DFT results

Mn2FeMoO6 [P1] by r2SCAN+U => magnetisation 0.42 T